DFT results

* double perovskite barium lutetium tantalate, V_Ta⁰ defect, μ_Ta at the Ta-rich limit: r2SCAN unrelaxed formation energy 19.87 eV, change of net moment 1 μB
* monoclinic niobium oxide dibromide (NbOBr2) in C2, V_O⁰ defect, μ_O at the O-rich limit: r2SCAN+rVV10 unrelaxed formation energy 6.34 eV
* tetragonal O4 Ru1 Sr1 in I4_1/a, V_Ru⁰ defect, μ_Ru at the Ru-rich limit: r2SCAN unrelaxed formation energy 12.01 eV, change of net moment 2 μB
* rhombohedral La6 Mo1 O12 in R-3, V_La⁰ defect, μ_La at the La-rich limit: r2SCAN unrelaxed formation energy 14.95 eV, change of net moment 1 μB
* Pd5AgP in P4/mmm, neutral P vacancy, P-rich: r2SCAN unrelaxed formation energy 3.41 eV, change of net moment 0.0 μB
* hexagonal Ho2 In1 in P6_3/mmc, V_Ho⁰ defect, lattice site 2a (0 0 0), μ_Ho at the Ho-rich limit: r2SCAN unrelaxed formation energy 1.68 eV, change of net moment without 4f moments -2.3 μB
* Cu6Sn5 in C2/c, neutral Cu vacancy, site 4e at 0 0.16 0.25, Cu-rich: r2SCAN unrelaxed formation energy 0.29 eV, change of net moment 0.0 μB
* Mn4Co11Ga5 in R-3m, neutral Co vacancy, site 6c at 0 0 0.05, Co-rich: r2SCAN unrelaxed formation energy 1.08 eV, change of net moment 0.6 μB
* orthorhombic tricopper silicide (Cu3Si) in Pmmn, V_Cu⁰ defect, lattice site 2a (0.25 0.25 0.15), μ_Cu at the Cu-rich limit: r2SCAN unrelaxed formation energy 0.70 eV, change of net moment 0.0 μB
* chalcopyrite Ga0.5Al0.5N, V_Al⁰ defect, μ_Al at the Al-rich limit: r2SCAN unrelaxed formation energy 10.12 eV, change of net moment 3 μB
* triclinic Cl18 H1 Li6 Zr6 in P1, V_Cl⁰ defect, lattice site 1a (0.03 0.75 0.88), μ_Cl at the Cl-rich limit: r2SCAN unrelaxed formation energy 4.28 eV, change of net moment -1 μB
* orthorhombic C1 N4 Si2 in Aea2, V_N⁰ defect, 8b position, fractional coordinates (0.03, 0.09, 0.06), nitrogen-rich conditions: r2SCAN unrelaxed formation energy 4.25 eV, change of net moment 1 μB
* tetragonal Be2 Cu1 Ga1 Te4 in I-42m, V_Te⁰ defect, μ_Te at the Te-rich limit: r2SCAN+rVV10 unrelaxed formation energy 4.33 eV, change of net moment 0.0 μB
* hexagonal Cu2 La1 Mg1 in P6_3/mmc, V_La⁰ defect, μ_La at the La-rich limit: r2SCAN unrelaxed formation energy 3.31 eV
* tetragonal silver gallium telluride (AgGaTe2) in I-42d, V_Ag⁰ defect, μ_Ag at the Ag-rich limit: r2SCAN+rVV10 unrelaxed formation energy 0.72 eV
* triclinic Ca1 Gd4 O7 in P-1, V_Ca⁰ defect, Wyckoff position 2i (0.11, 0.33, 0.06), Ca-rich limit: r2SCAN unrelaxed formation energy 10.64 eV, change of net moment 0.0 μB